Simulation summary

NiCaCl₄ (I4/mcm)
functional: optPBE-vdW
unit-cell volume: 543.2 Å³
number of atoms in the cell: 24
volume per atom: 22.63 Å³

NbTaK₂O₆ (Fm3̄m)
functional: revTPSS
unit-cell volume: 516.5 Å³
number of formula units Z: 4

RhCsS₂ (R3̄m)
functional: DFT-HSE06
unit-cell volume (hexagonal axes): 265.9 Å³
number of formula units Z: 3
volume per atom: 22.16 Å³

PrGaAl (P-6m2)
functional: DFT-r2SCAN
unit-cell volume: 70.83 Å³
number of formula units Z: 1
volume per atom: 23.61 Å³

Nb₂Se₃ (P2₁/m)
functional: DFT-HSE06
unit-cell volume (10 atoms): 201.3 Å³
volume per atom: 20.13 Å³

PbAs₂O₂Te₂ (R3̄m)
functional: PBE+rVV10L
unit-cell volume (hexagonal axes): 445.6 Å³
number of formula units Z: 3

Re₂Ta₂SeTe₇ (P3m1)
functional: rVV10
unit-cell volume: 322.1 Å³
number of atoms in the cell: 12
volume per atom: 26.84 Å³

InLa₂Ge₂ (P4/mbm)
functional: DFT-PBEsol
unit-cell volume: 253.4 Å³
number of atoms in the cell: 10